DFT results

BaTa2O6 [P-31m], +3% biaxial strain in the (11-20) plane by r²SCAN => ε_zz (z normal to the (112̄0) plane) -2.412 %
Cd₇BeS₆Se₂ [P3m1], -1% biaxial strain parallel to (112̄0) by HSE => ε_zz (z normal to the (112̄0) plane) 1.168 %